DFT results

Y8Si3Te4Se (R-3m, No. 166) was studied in r²SCAN+rVV10, where its states at the Fermi level per eV per atom of its element (Y 4d) equals 0.44, its states at the Fermi level per eV per atom of its element (Si 3p) equals 0.087, its states at the Fermi level per eV per atom of its element (Te 5s) equals 0.002, its states at the Fermi level per eV per atom of its element (Te 5p) equals 0.064 and its states at the Fermi level per eV per atom of its element (Se 4p) equals 0.037.
Mg2AlSi2 (P-1) was studied in r2SCAN, where its states at the Fermi level per eV per atom of its element (Al 3p) equals 0.21 and its states at the Fermi level per eV per atom of its element (Si 3p) equals 0.19.
NiRhTe4 (P2/m, No. 10) was studied in r²SCAN+rVV10, where its states at the Fermi level per eV per atom of its element (Ni 3d) equals 0.24, its states at the Fermi level per eV per atom of its element (Rh 4d) equals 0.18, its states at the Fermi level per eV per atom of its element (Te 5s) equals 0.012 and its states at the Fermi level per eV per atom of its element (Te 5p) equals 0.34.
TaNbNiP (P21/m, No. 11) was studied in r2SCAN, where its states at the Fermi level per eV per atom of its element (Ta 5d) equals 0.60, its states at the Fermi level per eV per atom of its element (Nb 4d) equals 0.61, its states at the Fermi level per eV per atom of its element (Ni 3d) equals 0.53 and its states at the Fermi level per eV per atom of its element (P 3p) equals 0.059.
Zr4Mo2C3P3 (C2/c, No. 15) was studied in r2SCAN, where its states at the Fermi level per eV per atom of its element (Zr 4d) equals 0.38, its states at the Fermi level per eV per atom of its element (Mo 4d) equals 0.65, its states at the Fermi level per eV per atom of its element (C 2p) equals 0.067 and its states at the Fermi level per eV per atom of its element (P 3p) equals 0.086.
LaScNi4 (F-43m, No. 216) was studied in r2SCAN, where its states at the Fermi level per eV per atom of its element (La 5d) equals 0.24, its states at the Fermi level per eV per atom of its element (La 4f) equals 0.051, its states at the Fermi level per eV per atom of its element (Sc 3d) equals 0.34 and its states at the Fermi level per eV per atom of its element (Ni 3d) equals 0.29.
Ni15SnGe4 (P4/mmm) was studied in r2SCAN, where its states at the Fermi level per eV per atom of its element (Ni 3d) equals 0.58, its states at the Fermi level per eV per atom of its element (Sn 5s) equals 0.001, its states at the Fermi level per eV per atom of its element (Sn 5p) equals 0.061, its states at the Fermi level per eV per atom of its element (Ge 4s) equals 0.00 and its states at the Fermi level per eV per atom of its element (Ge 4p) equals 0.060.
Ta2Ge (I4/mcm, No. 140) was studied in r2SCAN, where its states at the Fermi level per eV per atom of its element (Ta 5d) equals 0.77, its states at the Fermi level per eV per atom of its element (Ge 4s) equals 0.007 and its states at the Fermi level per eV per atom of its element (Ge 4p) equals 0.059.
Within r2SCAN, Ca3Zn2In (Cmmm, No. 65) is found to have a states at the Fermi level per eV per atom of its element (Ca 3d) of 0.53, a states at the Fermi level per eV per atom of its element (Zn 3d) of 0.005, a states at the Fermi level per eV per atom of its element (In 5s) of 0.040 and a states at the Fermi level per eV per atom of its element (In 5p) of 0.47.
Within r2SCAN, Ba4AuIn2 (I4/mmm, No. 139) is found to have a states at the Fermi level per eV per atom of its element (Ba 5d) of 0.64, a states at the Fermi level per eV per atom of its element (Au 5d) of 0.028, a states at the Fermi level per eV per atom of its element (In 5s) of 0.038 and a states at the Fermi level per eV per atom of its element (In 5p) of 0.79.
Within r2SCAN, FeIr2Al8 (Immm) is found to have a states at the Fermi level per eV per atom of its element (Fe 3d) of 0.39, a states at the Fermi level per eV per atom of its element (Ir 5d) of 0.14 and a states at the Fermi level per eV per atom of its element (Al 3p) of 0.11.
Within r²SCAN+rVV10, La3GeTe2 (Immm, No. 71) is found to have a states at the Fermi level per eV per atom of its element (La 5d) of 0.53, a states at the Fermi level per eV per atom of its element (La 4f) of 0.083, a states at the Fermi level per eV per atom of its element (Ge 4s) of 0.002, a states at the Fermi level per eV per atom of its element (Ge 4p) of 0.13, a states at the Fermi level per eV per atom of its element (Te 5s) of 0.002 and a states at the Fermi level per eV per atom of its element (Te 5p) of 0.054.